* O19 Sr7 W4 (space group C2, monoclinic): r2SCAN magnetic moment 0.00 μB per formula unit
* Sc5 Se6 (space group C2/m, monoclinic): r2SCAN magnetic moment 0.00 μB per formula unit
* Ag1 Co1 In1 Pd3 (space group P3m1, trigonal): PBEsol (remark: another spin order may be lower) magnetic moment 2.03 μB per formula unit
* C14 HfFe$_{2}$: r2SCAN magnetic moment 3.59 μB per formula unit
* Ga9 W1 (space group C2/m, monoclinic): r2SCAN magnetic moment 0.00 μB per formula unit
* plumbous hydroxide (space group Aea2, orthorhombic): r2SCAN+rVV10 magnetic moment 0.00 μB per formula unit
* Ba1 O4 Ru1 (space group I4$_{1}$/a, tetragonal): LAK (remark: not the ground state) magnetic moment 2.00 μB per formula unit
* In1 Ni4 U1 (space group F-43m, cubic): r2SCAN magnetic moment 0.00 μB per formula unit
* CsPd3Pb2 (space group P-3m1): r2SCAN+rVV10 magnetic moment 0.00 μB per formula unit
* Fe2 Hf1 Si2 (space group I4/mmm, tetragonal): r2SCAN magnetic moment 0.00 μB per formula unit
* B1 Cu1 Ir1 (space group Fdd2, orthorhombic): r2SCAN magnetic moment 0.00 μB per formula unit
* corundum-type dithulium trisulfide: HSE06 (remark: 4f moments left out) magnetic moment 0.00 μB per formula unit
* copper monofluoride (space group F-43m, cubic): optB86b-vdW magnetic moment 0.00 μB per formula unit
* CuAu-ordered CuInTe2 (space group P-4m2): HSE06 magnetic moment 0.00 μB per formula unit
* Cr1 Nb12 O8 (space group P4/mmm, tetragonal): r2SCAN (remark: the magnetic order is undecided) magnetic moment 0.52 μB per formula unit
* O3 Sr1 Zn2 (space group Immm, orthorhombic): HSE06 magnetic moment 0.00 μB per formula unit
* Co1 Ni3 Rh1 (space group Imm2, orthorhombic): r2SCAN+rVV10 (remark: another spin order may be lower) magnetic moment 5.05 μB per formula unit
* C1 Ti3 (space group P-3m1, trigonal): r2SCAN magnetic moment 0.00 μB per formula unit
* Co1 Hf1 Mn1 Nb1 (space group F-43m, cubic): HSE06 magnetic moment 1.24 μB per formula unit
* Ba1 Ru6 Sb2 Sc8 Sr1 (space group P4mm, tetragonal): r2SCAN magnetic moment 0.00 μB per formula unit
* Gd3 Mo1 O7 (space group P2$_{1}$2$_{1}$2$_{1}$, orthorhombic): r2SCAN+U magnetic moment 0.00 μB per formula unit
* Eu1 Fe1 O3 (space group Pnma, orthorhombic): PBEsol (remark: not the ground state) magnetic moment 9.49 μB per formula unit
* Fe1 Ir1 Mg1 (space group Imma, orthorhombic): r2SCAN magnetic moment 0.00 μB per formula unit
* manganese ditelluride (space group Pa-3, cubic): LDA (remark: other calculations of this phase find no net moment) magnetic moment 2.53 μB per formula unit